First-principles data

Within r²SCAN, the Mössbauer signal from 193Ir nuclei in Al10Ir2Ca (Cmcm) is found to have a chemical isomer shift of Ir relative to iridium metal of 0.19 mm/s. The 193Ir Mössbauer spectrum of YNi2Ir3 (P6/mmm) was studied in r²SCAN, where its chemical isomer shift of Ir relative to iridium metal equals 1.36 mm/s.